At the r2SCAN + SOC level, FeCoAlB2 (space group Amm2) shows an orbital moment per Co atom (M ∥ a) of 0.030 μB and a Co orbital magnetic moment (spin quantization axis along c) of 0.009 μB. At the LAK level, SiF4 (space group I-43m) (at 4 GPa) shows a computed band gap of 8.73 eV. According to DFT (r2SCAN), monoclinic calcium gallate has an αe of 2.17, a polaron binding energy E_pol (electron) of 122 meV, an effective mass of the electron polaron of 0.58 m₀ and an averaged LO-phonon energy ELO of 55 meV. At the HISS+SOC level, the (010) surface of Ag2HgSiSe3Te (space group Cm) (16.7 Å film) shows a computed minimum direct band gap of 1.767 eV.